Calculated properties

DFT-r2SCAN predicts that K2Ag2GeS4 in Fddd has a 4p orbital population per Ge atom (occupied states) of 2.2, a 3p orbital population per S atom (occupied states) of 4.9 and a mean energy of the filled sulfur 3p states measured from the valence band edge of -2.29 eV.

EAM (force field) predicts that AgAuNi8 in P2/m has a min. optical phonon freq. at Γ (imag. as negative) of 47.62 1/cm.

DFT-HSE06 predicts that an Y antisite on the Nb site in T-NbO4Y has a charge-state transition level (+1/0) referenced to the VBM of 0.98 eV, a charge-state transition level (+1/0) under the CBM of 4.47 eV, a charge-state transition level (0/-2) referenced to the VBM of 1.21 eV and a charge-state transition level (0/-2) under the CBM of 4.25 eV.

DFT-PBEsol predicts that CuH6IrK2 in P-3m1 (-0.5% (0001) biaxial strain) has an average volume per atom of 13.5 Å³ per atom.

DFT-r2SCAN gives AgAl3B4O12 in R32 a mean Bader basin volume V_Bader of Ag of 14.5 Å³, a mean Bader basin volume V_Bader of Al of 3.2 Å³, a mean Bader basin volume V_Bader of B of 1.4 Å³ and a mean Bader basin volume V_Bader of O of 12.4 Å³.

r2SCAN+rVV10 gives GeSbS in Pnna a principal EFG component V_zz at the Sb site of -19.3 ×10²¹ V/m², an antimony electric field gradient (EFG) asymmetry parameter of 0.24, an absolute value of the nuclear quadrupole coupling constant of antimony of 254 MHz, a max. NQR freq. (Sb) of 75.3 MHz, a principal EFG component V_zz at the S site of -15.8 ×10²¹ V/m² and a sulfur electric field gradient (EFG) asymmetry parameter of 0.49.

In the lab, AgCd2GaS4 (orthorhombic) shows a density of 4.726 g/cm³ (from X-ray cell). DFT-r2SCAN gives AgCd2GaS4 in I-42m a shear modulus μ of 18.8 GPa, a Young modulus of 51.3 GPa, a Poisson's coefficient ν of 0.37, a ρ of 4.70 g/cc, a B of 63.5 GPa and a universal anisotropy of 1.1.

r2SCAN+rVV10 predicts that C14H8N2 in P21/c has a formation energy relative to the convex hull of 253 meV atom⁻¹, an energy of cohesion of 5.57 eV per atom and a ρ of 1.41 g/cc.

HISS predicts that InPd2Y2 (100) in P4/mbm (15.3 Å slab) has a theoretical band-gap energy of 0.00 eV.

r2SCAN with HSE06 band edges gives interstitial Li in magnesite (MgCO3) in R-3c (in the growth that favours it most) (remark: further charges may be stable) a defect formation energy at the valence band maximum (q = +1) of -1.50 eV and a defect formation energy at the valence band maximum (q = 0) of 3.48 eV.

DFT-HSE06 gives CoNiPt2 in C2/m an average volume per atom of 13.7 Å³ per atom.

strained cells' stresses (r2SCAN+rVV10) predicts that Bi2O2Pb2S3 in C2/m has an AMSET input longitudinal modulus of 81 GPa.

HISS predicts that CNZr2 in I41/amd has a theoretical band-gap energy of 0.00 eV.

DFT-r2SCAN predicts that InS4Sb in Imma has a root-mean-square displacement of In along one axis at 0 K of 0.041 angstrom, a root-mean-square displacement of Sb along one axis at 0 K of 0.037 angstrom and a root-mean-square displacement of S along one axis at 0 K of 0.052 angstrom.

DFT-HSE06 predicts that GeSi7 in P-43m has a total magnetic moment per atom of 0.00 μB per atom.

DFT-r2SCAN gives CuInS5Zn3 in P1 a shear modulus μ of 32 GPa and a Young modulus of 84 GPa.

DFT-r2SCAN predicts that F2Mg2O3Se in Pnma has a r.m.s. amplitude of vibration of oxygen parallel to the a axis at 298 K of 0.095 angstrom, an RMS atomic displacement (O, b axis, 298 K) of 0.074 angstrom, a root mean square atomic displacement (O, ∥ c, 298 K) of 0.094 angstrom, a r.m.s. amplitude of vibration of fluorine parallel to the a axis at 298 K of 0.076 angstrom, an RMS atomic displacement (F, b axis, 298 K) of 0.105 angstrom and a root mean square atomic displacement (F, ∥ c, 298 K) of 0.087 angstrom.

r2SCAN+U shifted to the HSE06 gap gives Cs2F12Fe3Zn in C2/m a theoretical absorption edge offset above E_g of 0.00 eV, an absorption threshold for vertical transitions at α = 10 μm⁻¹ of 5.57 eV, a linear absorption coefficient (direct transitions, 589 nm) of 0.00 per μm and an ideal solar cell efficiency for a 0.5 μm thick absorber with direct absorption only of 6.8 %.

DFT-r2SCAN gives Au5Sr in P6/mmm an unscreened Drude plasma energy of 6.25 eV, a minimum unscreened ħω_p over polarizations of 5.12 eV, a quasi-static Q_LSPR (−ε_1/ε_2) at 633 nm of 0.29, a solar absorptivity of the opaque material of 33 %, a visible transmittance T_vis at a film thickness of 10 nm of 41 % and a width of the hyperbolic region of 0.00 eV.

DFT-r2SCAN predicts that SrNi4Cu8 in I4/mmm has a Ni–Ni nearest-neighbor distance of 2.37 angstrom, a shortest Ni–Cu bond length of 2.42 angstrom, a Cu–Cu nearest-neighbor distance of 2.46 angstrom and a shortest Sr–Cu bond length of 2.98 angstrom.

Experiment gives Al2O7Si2 (metakaolinite) a formation enthalpy of -792.7 kcal/mol (298 K). SevenNet-l3i5 (machine-learned potential) gives Al2O7Si2 in P21/c a ΔH_f of -2.86 eV per atom.

r2SCAN+U gives B5NdNiO10 in P21/c a Weiss constant θ without 4f-electron moments of 0.71 K.

DFT-r2SCAN predicts that the Mössbauer signal from 193Ir nuclei in BaIr2Ni in R-3m has a δ(Ir) relative to metallic Ir of 1.93 mm/s.

HSE12s gives Al2Ga2N3P in P3m1 (+1.6% (0001) biaxial strain) a theoretical band-gap energy of 0.00 eV.